[r²SCAN] BaSi2O5 in Pnma, at 300 K: phononic part of the thermal conductivity = 2.4 W/m-K, κ_lat without phonon-isotope scattering = 2.5 W/m-K, polycrystalline lattice thermal conductivity (100 nm grain size) = 2.1 W/m-K, lattice thermal diffusivity αL = 1.3 mm²/s, heat capacity at constant volume (Cv) = 1.82 MJ/(m³ K), heat-capacity-weighted anharmonic linewidth (% of frequency) = 2.8
[r2SCAN+U] orthorhombic lithium hexafluoroferrate, at 300 K: lattice contribution to the thermal conductivity parallel to a = 1.6 W/m-K, LTC along the b-axis = 2.1 W/m-K, LTC along the c-axis = 2.3 W/m-K
[r²SCAN] Sr3Cu2Zn2As4 in P-3m1, at 300 K: lattice contribution to the thermal conductivity parallel to a = 5.1 W/m-K, LTC along the b-axis = 5.1 W/m-K, LTC along the c-axis = 2.3 W/m-K
[r2SCAN+U] Na2CoGeO4 in Pmn21, at 300 K: phononic part of the thermal conductivity = 9.7 W/m-K, κ_lat without phonon-isotope scattering = 9.8 W/m-K, polycrystalline lattice thermal conductivity (100 nm grain size) = 6.4 W/m-K, lattice thermal diffusivity αL = 4.0 mm²/s, heat capacity at constant volume (Cv) = 2.44 MJ/(m³ K), heat-capacity-weighted anharmonic linewidth (% of frequency) = 1.7